{"formula": "CGa₂Ti₆", "sg": "P4/mmm", "case": "-2% uniaxial strain along [001]", "xc": "DFT-PBEsol", "frequency of the lowest Γ-point optical mode (negative values denote imaginary frequencies) [1/cm]": 142.8}
{"formula": "Pd6In3Mg2Ga", "sg": "Cmmm", "xc": "DFT (r2SCAN)", "frequency of the lowest Γ-point optical mode (negative values denote imaginary frequencies) [1/cm]": 58.47}
{"formula": "TiZn6Rh", "sg": "Fm-3m", "xc": "DFT-PBEsol", "frequency of the lowest Γ-point optical mode (negative values denote imaginary frequencies) [1/cm]": 92.54, "electron-phonon coupling constant λ": 0.398, "electron mean free path at 300 K [nm]": 4.111}
{"formula": "Nb₂PtS₈Ti", "sg": "P3m1", "case": "+2.4% biaxial strain in the (0001) plane", "xc": "rVV10", "frequency of the lowest Γ-point optical mode (negative values denote imaginary frequencies) [1/cm]": 21.93}
{"formula": "MoSiGe", "sg": "P3212", "case": "at 3 GPa", "xc": "PET-OMat-S+D3(BJ) (machine-learned potential)", "frequency of the lowest Γ-point optical mode (negative values denote imaginary frequencies) [1/cm]": 149.4}
{"formula": "ordered Mg₀.₄Cd₀.₆S₀.₈Te₀.₂", "sg": "R3m", "case": "on the lattice of Mg2Zn3S4Te", "xc": "DFT-PBEsol", "frequency of the lowest Γ-point optical mode (negative values denote imaginary frequencies) [1/cm]": -29.10}
{"formula": "silicon(IV) oxide (SiO₂)", "sg": "P2₁/c", "xc": "r²SCAN+D3(BJ)-ATM", "frequency of the lowest Γ-point optical mode (negative values denote imaginary frequencies) [1/cm]": 52.63, "⟨ε_∞⟩": 2.269, "orientationally averaged refractive index in the long-wavelength limit": 1.506, "expt.": "SiO2 (quartz, P3121): refractive index = 1.55 (rounded); SiO2 (α-quartz, P3121): electronic permittivity = 2.4"}
{"formula": "AgRbTe", "sg": "P6̄m2", "xc": "DFT (r2SCAN)", "frequency of the lowest Γ-point optical mode (negative values denote imaginary frequencies) [1/cm]": 62.68, "average κ_L at 300 K [W/m·K]": 1.425, "in-plane (⊥ c) lattice thermal conductivity at 300 K [W/m·K]": 1.764, "c-axis phonon thermal conductivity κ_ph at T = 300 K [W/m·K]": 0.746, "mean κ_lat of the monoisotopic crystal at T = 300 K [W/m·K]": 1.437}